{"formula": "orthorhombic BeTl₂F₄", "sg": "Pnma, No. 62", "xc": "r²SCAN shifted to the HSE06 gap", "static refractive index n(0)": 1.79, "high-frequency dielectric constant ε∞": 3.19, "real part of the complex refractive index at 589 nm": 1.82, "optical birefringence (λ → ∞)": 0.007, "double refraction for 589 nm light": 0.008, "Abbe number (νd)": 31}
{"formula": "Al2In2PAsSb2", "sg": "Cm", "case": "-1.5% uniaxial strain along [100], other dimensions held", "xc": "GGA-PBEsol", "lowest ω_opt(Γ) (< 0 if imaginary) [cm^-1]": 31.91}
{"formula": "rhombohedral PtMnO₃", "sg": "R3c, No. 161", "xc": "r²SCAN+U", "ΔHf [eV atom⁻¹]": -1.21}
{"formula": "PbCl2-type ThS₂", "case": "electron carriers", "xc": "HSE06 + spin-orbit coupling", "largest ratio of power factor to scattering time at 300 K [×10¹⁰ W/(m K² s)]": 3.5, "largest ratio of power factor to scattering time at 600 K [×10¹⁰ W/(m K² s)]": 9.3, "largest ratio of power factor to scattering time at 900 K [×10¹⁰ W/(m K² s)]": 16}
{"formula": "orthorhombic CuC₆N₂H₄SCl", "sg": "Ima2, No. 46", "xc": "r²SCAN+rVV10 and r²SCAN", "stiffness matrix element C44 [GPa]": 6.3, "stiffness matrix element C55 [GPa]": 3.5, "stiffness matrix element C66 [GPa]": 1.6}
{"formula": "orthorhombic SnAuCa", "sg": "Imm2, No. 44", "xc": "r²SCAN", "Tc (μ* = 0.10) [K]": 0.64, "Tc (μ* = 0.16) [K]": 0.12}
{"formula": "BaRu3Ni2", "sg": "P6/mmm", "xc": "PET-OMat-S (machine-learned potential)", "lowest ω_opt(Γ) (< 0 if imaginary) [cm^-1]": -86.73}
{"formula": "NH₄Cl phase III", "xc": "optB86b-vdW", "a-axis length [Å]": 3.813}
{"formula": "RbAlO2", "sg": "Fd-3m", "case": "holes", "xc": "r²SCAN + spin-orbit coupling", "Seebeck coefficient at 300 K and a carrier concentration of 1e+18 cm⁻³ [uV/K]": 760, "Seebeck coefficient at 300 K and a carrier concentration of 1e+19 cm⁻³ [uV/K]": 561, "Seebeck coefficient at 300 K and a carrier concentration of 1e+20 cm⁻³ [uV/K]": 363, "Seebeck coefficient at 300 K and a carrier concentration of 1e+21 cm⁻³ [uV/K]": 165}
{"formula": "bilayer PdTe2", "xc": "r²SCAN+rVV10", "remark": "this method failed a lab check: work of separation", "W_sep [J/m²]": 0.571}
{"formula": "Na2MgSn", "sg": "P63/mmc", "case": "(10-11) surface, ending in Na over NaMg", "xc": "r²SCAN", "directionally averaged tensile surface stress [N/m]": 0.4}
{"formula": "monoclinic Pt₅Ru₂La₁₂", "sg": "C2/m, No. 12", "xc": "r²SCAN", "per-atom electron population of the occupied Pt(5d) states": 8.9, "EF-referenced center of mass of the occupied Pt 5d partial DOS [eV]": -3.65}
{"formula": "monoclinic FeMnF₆", "sg": "C2/c, No. 15", "case": "transition: Néel", "xc": "r²SCAN+U fit to orders", "MFA antiferromagnetic transition temperature T_N by energy-mapping analysis [K]": 314, "Curie–Weiss temperature ΘCW from exchange parameters fitted to magnetic orderings [K]": -222}
{"formula": "cubic SnFe₇", "sg": "Im3̄m, No. 229", "xc": "r²SCAN", "ΔHf [eV atom⁻¹]": 0.07}
{"formula": "tetragonal ZnCd₂Se₂Te", "sg": "I4̄m2, No. 119", "xc": "AM05", "calculated band gap [eV]": 0.69}
{"formula": "rhombohedral BiLi₃S₃", "sg": "R3̄, No. 148", "xc": "r²SCAN", "electron effective mass [m0]": 0.88}
{"formula": "triclinic Ga₂CaSr₂P₄", "sg": "P1, No. 1", "case": "ε_[100] = +1.5%, uniaxial", "xc": "HSE", "calculated band gap [eV]": 1.84}
{"formula": "tetragonal Rh₂PdS₄", "sg": "I4₁/amd, No. 141", "case": "Rh(S)[0] defect, calculated in a cell of 28 atoms", "xc": "r²SCAN", "density of electronic states g(E) within roughly 0.4 eV on either side of the Fermi level [states/eV per atom]": 0.706}
{"formula": "parkerite (Bi₂Ni₃S₂)", "case": "(001)-oriented surface, nonmagnetic calculation", "xc": "r²SCAN", "work function [eV]": 4.46}
{"formula": "HfZrRu2", "sg": "Fm-3m", "xc": "r²SCAN", "shortest Hf–Ru bond length [Å]": 2.81, "shortest Zr–Ru bond length [Å]": 2.81}
{"formula": "rhombohedral Zn₆Mn", "sg": "R3̄m, No. 166", "xc": "r²SCAN", "Vzz(Mn) [×10²¹ V/m²]": -1.80, "asymmetry parameter η of the Mn EFG tensor": 0.00, "magnitude of the Mn quadrupole coupling constant [MHz]": 14.4, "highest zero-field quadrupole resonance frequency of the Mn nuclei [MHz]": 4.32}
{"formula": "hexagonal Be₂ZnBaO₄", "sg": "P6̄2c, No. 190", "xc": "r²SCAN shifted to the HSE06 gap", "ordinary-ray index of refraction at a wavelength of 589 nm": 1.86, "n (E ∥ c, λ = 589 nm)": 1.82}
{"formula": "CuGeP2", "sg": "I-42d", "case": "+2% biaxial strain in the (001) plane, other dimensions held", "xc": "GGA-PBEsol", "remark": "without LO-TO splitting", "top zone-centre optical mode [cm^-1]": 337}
{"formula": "Nb3Fe7CoAl", "sg": "P3m1", "xc": "r²SCAN + spin-orbit coupling", "magnetocrystalline anisotropy energy per unit volume [MJ/m³]": -0.46, "magnetic anisotropy ΔE [meV per magnetic atom]": -0.058, "magnetic polarization J (spin only) [T]": 1.20}